Calculated properties

With r2SCAN+rVV10 and r2SCAN, we obtain for Mg₂CdTe₃ (Cc, No. 9) (remark: signs depend on the cell's orientation) a piezoelectric stress coefficient e31 of 0.08 C m⁻², a piezoelectric stress coefficient e32 of 0.07 C m⁻², a piezoelectric stress coefficient e33 of -0.15 C m⁻² and a piezoelectric stress coefficient e35 of 0.00 C m⁻². With r2SCAN+U and HSE06, we obtain for CaNi(AsO₄)(OH) (P2₁2₁2₁, No. 19) (remark: signs depend on the cell's orientation) a piezoelectric stress coefficient e14 of -0.05 C m⁻², a piezoelectric stress coefficient e25 of 0.04 C m⁻² and a piezoelectric stress coefficient e36 of -0.06 C m⁻². With r2SCAN, we obtain for Cu₂ZnGeSe₂S₂ (Fmm2, No. 42) (remark: signs depend on the cell's orientation) a piezoelectric stress coefficient e15 of 0.05 C m⁻², a piezoelectric stress coefficient e24 of 0.05 C m⁻², a piezoelectric stress coefficient e31 of 0.10 C m⁻², a piezoelectric stress coefficient e32 of 0.09 C m⁻² and a piezoelectric stress coefficient e33 of 0.13 C m⁻². Calculations on In₂S₅ (Cc, No. 9) with r2SCAN+rVV10 and r2SCAN (remark: signs depend on the cell's orientation) yield a piezoelectric stress coefficient e11 of 0.03 C m⁻², a piezoelectric stress coefficient e12 of -0.29 C m⁻², a piezoelectric stress coefficient e13 of 0.00 C m⁻², a piezoelectric stress coefficient e15 of 0.00 C m⁻², a piezoelectric stress coefficient e24 of 0.00 C m⁻² and a piezoelectric stress coefficient e26 of -0.22 C m⁻². With PBEsol+U, we obtain for La5V2O12 (C2) (remark: signs depend on the cell's orientation) a piezoelectric stress coefficient e14 of -0.18 C m⁻², a piezoelectric stress coefficient e16 of 0.13 C m⁻², a piezoelectric stress coefficient e21 of -0.24 C m⁻², a piezoelectric stress coefficient e22 of -1.19 C m⁻², a piezoelectric stress coefficient e23 of -0.35 C m⁻² and a piezoelectric stress coefficient e25 of 0.05 C m⁻². With r2SCAN, we obtain for La₄Ge₃S₁₂ (R3c, No. 161) (remark: signs depend on the cell's orientation) a piezoelectric stress coefficient e15 of -0.42 C m⁻², a piezoelectric stress coefficient e22 of -1.10 C m⁻², a piezoelectric stress coefficient e31 of 0.15 C m⁻² and a piezoelectric stress coefficient e33 of -0.36 C m⁻². With r2SCAN+rVV10 and r2SCAN, we obtain for Mg₃TeSe₂ (Cc, No. 9) (remark: signs depend on the cell's orientation) a piezoelectric stress coefficient e31 of 0.12 C m⁻², a piezoelectric stress coefficient e32 of 0.12 C m⁻², a piezoelectric stress coefficient e33 of -0.24 C m⁻² and a piezoelectric stress coefficient e35 of 0.00 C m⁻². Calculations on BaGeIrO6 (P312) with r2SCAN and HSE06 (remark: signs depend on the cell's orientation) yield a piezoelectric stress coefficient e14 of -0.09 C m⁻² and a piezoelectric stress coefficient e22 of 0.31 C m⁻². Calculations on Li₂B₆O₉F₂ (Cc, No. 9) with r2SCAN (remark: signs depend on the cell's orientation) yield a piezoelectric stress coefficient e11 of 0.05 C m⁻², a piezoelectric stress coefficient e12 of 0.30 C m⁻², a piezoelectric stress coefficient e13 of -0.17 C m⁻², a piezoelectric stress coefficient e15 of -0.15 C m⁻², a piezoelectric stress coefficient e24 of -0.03 C m⁻² and a piezoelectric stress coefficient e26 of 0.26 C m⁻². Calculations on Mg₂ZnSe₂S (Cmc2₁, No. 36) with r2SCAN (remark: signs depend on the cell's orientation) yield a piezoelectric stress coefficient e15 of 0.13 C m⁻², a piezoelectric stress coefficient e24 of 0.12 C m⁻², a piezoelectric stress coefficient e31 of 0.20 C m⁻², a piezoelectric stress coefficient e32 of 0.20 C m⁻² and a piezoelectric stress coefficient e33 of -0.46 C m⁻². Calculations on Ba2MgHfS5 (Cmc21) with r2SCAN+rVV10 and r2SCAN (remark: signs depend on the cell's orientation) yield a piezoelectric stress coefficient e15 of 0.16 C m⁻², a piezoelectric stress coefficient e24 of 0.05 C m⁻², a piezoelectric stress coefficient e31 of -0.09 C m⁻², a piezoelectric stress coefficient e32 of 0.19 C m⁻² and a piezoelectric stress coefficient e33 of 0.55 C m⁻². Calculations on 6H-zinc monoselenide with r2SCAN (remark: signs depend on the cell's orientation) yield a piezoelectric stress coefficient e15 of -0.02 C m⁻², a piezoelectric stress coefficient e31 of -0.02 C m⁻² and a piezoelectric stress coefficient e33 of 0.01 C m⁻². With r2SCAN, we obtain for La₂Mo₂O₉ (lanthanum dimolybdate) (P1, No. 1) (remark: signs depend on the cell's orientation) a piezoelectric stress coefficient e21 of 0.50 C m⁻², a piezoelectric stress coefficient e22 of -0.34 C m⁻², a piezoelectric stress coefficient e23 of 0.16 C m⁻², a piezoelectric stress coefficient e24 of 0.37 C m⁻², a piezoelectric stress coefficient e25 of -0.06 C m⁻² and a piezoelectric stress coefficient e26 of -0.39 C m⁻². Calculations on InS (R3m) with r2SCAN (remark: signs depend on the cell's orientation) yield a piezoelectric stress coefficient e15 of 0.83 C m⁻², a piezoelectric stress coefficient e22 of 0.38 C m⁻², a piezoelectric stress coefficient e31 of 1.09 C m⁻² and a piezoelectric stress coefficient e33 of 3.83 C m⁻². Calculations on Mg₄MnSe₅ (Cm, No. 8) with r2SCAN+rVV10 and HSE06 (remark: signs depend on the cell's orientation) yield a piezoelectric stress coefficient e11 of 0.23 C m⁻², a piezoelectric stress coefficient e12 of -0.09 C m⁻², a piezoelectric stress coefficient e13 of -0.14 C m⁻², a piezoelectric stress coefficient e15 of 0.09 C m⁻², a piezoelectric stress coefficient e24 of -0.21 C m⁻² and a piezoelectric stress coefficient e26 of -0.10 C m⁻². With r2SCAN+rVV10 and r2SCAN, we obtain for ordered CdTe₀.₂Se₀.₈ (P3m1, No. 156) (remark: signs depend on the cell's orientation) a piezoelectric stress coefficient e15 of 0.13 C m⁻², a piezoelectric stress coefficient e22 of -0.02 C m⁻², a piezoelectric stress coefficient e31 of 0.15 C m⁻² and a piezoelectric stress coefficient e33 of -0.31 C m⁻². Calculations on NiCoP₂O₇ (cobalt nickel pyrophosphate) (C2, No. 5) with r2SCAN+U and HSE06 (remark: signs depend on the cell's orientation) yield a piezoelectric stress coefficient e14 of 0.05 C m⁻², a piezoelectric stress coefficient e16 of 0.44 C m⁻², a piezoelectric stress coefficient e21 of -0.09 C m⁻², a piezoelectric stress coefficient e22 of 0.01 C m⁻², a piezoelectric stress coefficient e23 of -0.09 C m⁻² and a piezoelectric stress coefficient e25 of -0.05 C m⁻². With r2SCAN+rVV10 and r2SCAN, we obtain for Ag2SnSiTe4 (Fmm2) (remark: signs depend on the cell's orientation) a piezoelectric stress coefficient e15 of 0.26 C m⁻², a piezoelectric stress coefficient e24 of 0.27 C m⁻², a piezoelectric stress coefficient e31 of 0.05 C m⁻², a piezoelectric stress coefficient e32 of 0.18 C m⁻² and a piezoelectric stress coefficient e33 of 0.04 C m⁻². Calculations on BaAl₂GeS₆ (P1, No. 1) with r2SCAN (remark: signs depend on the cell's orientation) yield a piezoelectric stress coefficient e11 of -0.03 C m⁻², a piezoelectric stress coefficient e12 of 0.05 C m⁻², a piezoelectric stress coefficient e13 of -0.07 C m⁻², a piezoelectric stress coefficient e14 of 0.19 C m⁻², a piezoelectric stress coefficient e15 of 0.29 C m⁻² and a piezoelectric stress coefficient e16 of -0.06 C m⁻². With r2SCAN+U and HSE06, we obtain for Zn2MnTaO6 (P1) (remark: signs depend on the cell's orientation) a piezoelectric stress coefficient e21 of -0.40 C m⁻², a piezoelectric stress coefficient e22 of 0.06 C m⁻², a piezoelectric stress coefficient e23 of 0.23 C m⁻², a piezoelectric stress coefficient e24 of 0.07 C m⁻², a piezoelectric stress coefficient e25 of -0.24 C m⁻² and a piezoelectric stress coefficient e26 of -0.14 C m⁻². Calculations on ordered MgSe₀.₇₅S₀.₂₅ (Pmn2₁, No. 31) with r2SCAN+rVV10 and r2SCAN (remark: signs depend on the cell's orientation) yield a piezoelectric stress coefficient e15 of 0.17 C m⁻², a piezoelectric stress coefficient e24 of 0.17 C m⁻², a piezoelectric stress coefficient e31 of 0.22 C m⁻², a piezoelectric stress coefficient e32 of 0.23 C m⁻² and a piezoelectric stress coefficient e33 of -0.52 C m⁻². Calculations on WTe₃O₁₂ (P2, No. 3) with r2SCAN (remark: signs depend on the cell's orientation) yield a piezoelectric stress coefficient e34 of -0.11 C m⁻² and a piezoelectric stress coefficient e36 of 0.07 C m⁻². With r2SCAN+U and HSE06, we obtain for MnV₅O₁₂ (C2, No. 5) (remark: signs depend on the cell's orientation) a piezoelectric stress coefficient e34 of -0.12 C m⁻² and a piezoelectric stress coefficient e36 of -0.13 C m⁻². Calculations on TiCoBi (F4̄3m, No. 216) with r2SCAN (remark: signs depend on the cell's orientation) yield a piezoelectric stress coefficient e14 of -1.72 C m⁻². Calculations on LuYO₃ (C2, No. 5) with r2SCAN (remark: signs depend on the cell's orientation) yield a piezoelectric stress coefficient e14 of -0.01 C m⁻², a piezoelectric stress coefficient e16 of -0.04 C m⁻², a piezoelectric stress coefficient e21 of -0.05 C m⁻², a piezoelectric stress coefficient e22 of -0.03 C m⁻², a piezoelectric stress coefficient e23 of -0.03 C m⁻² and a piezoelectric stress coefficient e25 of 0.00 C m⁻². Calculations on C₃H₅CdNO₂S (P2₁2₁2₁, No. 19) with r2SCAN+rVV10 and r2SCAN (remark: signs depend on the cell's orientation) yield a piezoelectric stress coefficient e14 of 0.09 C m⁻², a piezoelectric stress coefficient e25 of -0.02 C m⁻² and a piezoelectric stress coefficient e36 of 0.06 C m⁻². Calculations on brushite (CaHPO₄·2H₂O) with r2SCAN+rVV10 and r2SCAN (remark: signs depend on the cell's orientation) yield a piezoelectric stress coefficient e31 of 0.00 C m⁻², a piezoelectric stress coefficient e32 of -0.16 C m⁻², a piezoelectric stress coefficient e33 of -0.37 C m⁻² and a piezoelectric stress coefficient e35 of 0.17 C m⁻². Calculations on MgZnSnF₆ (P312, No. 149) with r2SCAN (remark: signs depend on the cell's orientation) yield a piezoelectric stress coefficient e14 of -0.17 C m⁻² and a piezoelectric stress coefficient e22 of -0.38 C m⁻². With r2SCAN+U and HSE06, we obtain for Li₃CrF₆ (Pna2₁, No. 33) (remark: signs depend on the cell's orientation) a piezoelectric stress coefficient e15 of 0.03 C m⁻², a piezoelectric stress coefficient e24 of -0.16 C m⁻², a piezoelectric stress coefficient e31 of -0.06 C m⁻², a piezoelectric stress coefficient e32 of -0.11 C m⁻² and a piezoelectric stress coefficient e33 of -0.01 C m⁻². Calculations on La3MgAlSe7 (P63) with r2SCAN+rVV10 and r2SCAN (remark: signs depend on the cell's orientation) yield a piezoelectric stress coefficient e14 of -0.04 C m⁻², a piezoelectric stress coefficient e15 of 0.11 C m⁻², a piezoelectric stress coefficient e31 of 0.23 C m⁻² and a piezoelectric stress coefficient e33 of -1.48 C m⁻². With r2SCAN, we obtain for Mg₂AlVO₆ (R3, No. 146) (remark: signs depend on the cell's orientation) a piezoelectric stress coefficient e11 of -0.46 C m⁻², a piezoelectric stress coefficient e14 of 0.19 C m⁻², a piezoelectric stress coefficient e15 of 2.31 C m⁻², a piezoelectric stress coefficient e22 of 1.09 C m⁻², a piezoelectric stress coefficient e31 of 1.67 C m⁻² and a piezoelectric stress coefficient e33 of 3.32 C m⁻². Calculations on AgGaSe2 (P-4m2) with r2SCAN+rVV10 and r2SCAN (remark: signs depend on the cell's orientation) yield a piezoelectric stress coefficient e15 of -0.13 C m⁻² and a piezoelectric stress coefficient e31 of -0.10 C m⁻².